Computed values

* Li5 O5 Ta1 (C2/m), F$_{\mathrm{O}}$, atomic position 4i: 0.16, 0, 0.82: r²SCAN with HSE06 band edges (remark: further charges may be stable) (+/0) defect level above the top of the valence band 4.48 eV, (+/0) defect level below the bottom of the conduction band 0.88 eV
* zinc-blende InP (F-43m), Mg on In's site: HSE06 (0/−) defect level above the top of the valence band 0.04 eV, (0/−) defect level below the bottom of the conduction band 1.37 eV [measured: InP (F-43m): defect level above the valence band = 41 meV (for Mg, shallow acceptor), defect level above the valence band = 41 meV (for Mg, acceptor)]
* Ag1 Al2 Cu1 Te4 (I$\bar{4}$2m), Sr$_{\mathrm{Ag}}$: r²SCAN+rVV10 with HSE06 band edges (+/0) defect level above the top of the valence band 1.47 eV, (+/0) defect level below the bottom of the conduction band 0.02 eV
* As3 P1 Sn2 Zn2 (C2), Va$_{\mathrm{As}}$, Wyckoff site 2a, x = 0, y = 0.77, z = 0: HSE06 (remark: further charges may be stable) (+/0) defect level above the top of the valence band 0.51 eV, (+/0) defect level below the bottom of the conduction band 0.46 eV, (0/−) defect level above the top of the valence band 0.74 eV, (0/−) defect level below the bottom of the conduction band 0.23 eV
* S2 Zr1 (P6$_3$mc), S$_{\mathrm{i}}$: DD-RSH-CAM (2+/0) defect level above the top of the valence band 0.72 eV, (2+/0) defect level below the bottom of the conduction band 1.26 eV, (0/2−) defect level above the top of the valence band 1.86 eV, (0/2−) defect level below the bottom of the conduction band 0.12 eV
* As1 P3 Si2 Zn2 (C2), C$_{\mathrm{As}}$: r²SCAN with HSE06 band edges (0/−) defect level above the top of the valence band 0.04 eV, (0/−) defect level below the bottom of the conduction band 1.86 eV
* cubic In$_2$O$_3$, Zr$_{\mathrm{In}}$-C$_{\mathrm{O}}$ associate: r2SCAN (remark: C_O–Zr_In(+2) has rearranged away from the named sites) (2+/0) defect level above the top of the valence band 1.65 eV
* Cu3 Se4 V1 (P$\bar{4}$3m), F$_{\mathrm{Se}}$: HSE06 (+/0) defect level above the top of the valence band 0.07 eV, (+/0) defect level below the bottom of the conduction band 1.66 eV, (0/−) defect level above the top of the valence band 1.02 eV, (0/−) defect level below the bottom of the conduction band 0.72 eV
* orthorhombic ZnSiN2 (Pna21), interstitial H: DD-RSH-CAM (+/−) defect level above the top of the valence band 4.05 eV, (+/−) defect level below the bottom of the conduction band 1.44 eV
* Hf1 O4 Si1 (I4$_1$/amd), Ti$_{\mathrm{Hf}}$-Si$_{\mathrm{Hf}}$ associate: HSE06 (2−/3−) defect level above the top of the valence band 5.85 eV, (2−/3−) defect level below the bottom of the conduction band 1.39 eV
* beta-Al$_2$TiO$_5$, Co$_{\mathrm{Ti}}$: r²SCAN with HSE06 band edges (−/2−) defect level above the top of the valence band 3.49 eV, (−/2−) defect level below the bottom of the conduction band 1.26 eV
* As4 Mg1 (P4$_1$2$_1$2), S$_{\mathrm{As}}$, site 8b, x/a = 0.02, y/b = 0.9, z/c = 0.13: HSE06 (+/0) defect level above the top of the valence band 1.03 eV, (+/0) defect level below the bottom of the conduction band 0.44 eV, (0/−) defect level above the top of the valence band 1.34 eV, (0/−) defect level below the bottom of the conduction band 0.13 eV